Simulation summary

Within r2SCAN, Ga₂Ir₂Y (I4/mmm, no. 139) is found to have a L* (CIELAB colour) of 80, a color coordinate a* of -2, a CIELAB b* of 4 and a C*_ab of 4.

AlMg₁₁Ba (C2/m, no. 12) was studied in r2SCAN, where its L* (CIELAB colour) equals 92, its color coordinate a* equals 0.00, its CIELAB b* equals 0.00 and its C*_ab equals 0.00.